formula & symmetry & theory & remark & result \\
\hline
Ru2GeSi & P4/mmm & DFT-PBE & doubtful & mean density of states in a window of roughly ±0.2 eV centred on E_F 0.171 states/eV per atom \\
ordered Nb0.5Ta0.5 & No. 221 & DFT-PBEsol & - & mean density of states in a window of roughly ±0.2 eV centred on E_F 1.447 states/eV per atom; mean Fermi speed 5.438 10⁵ m/s; modulus of rigidity (Hill average) 51.51 GPa; VRH-averaged elastic modulus E 142.0 GPa; C11 273.4 GPa; C12 155.2 GPa \\